Calculated properties

crystal; space group; method; result
PbTiO3; R-3; HSE06+D3; calculated band gap 2.99 eV
VNiRh6 intermetallic; I4/mmm; r²SCAN; calculated band gap 0.00 eV
CrNb8VO7 (chromium niobium vanadium oxide); P4/mmm; r²SCAN; formation energy -1.80 eV per atom
SrCa2(PO4)2; R-3m; r²SCAN; "elastic constant (C11) 168 GPa; elastic constant (C12) 71.2 GPa; elastic constant (C13) 64.7 GPa; elastic constant (C33) 227 GPa; elastic constant (C44) 36.6 GPa; elastic constant (C14) -10.5 GPa"